DFT results

With r²SCAN, we obtain for Ca2Cu4Si3P (P4mm) a bulk modulus B0 of 102 GPa.

With r²SCAN, we obtain for CaAg2O4 (C2/c) a bulk modulus B0 of 65 GPa.